Ta₂Ru (I4/mmm); PET-OMAD-S (machine-learned potential); volume of the unit cell (6 atoms): 97.44 Å³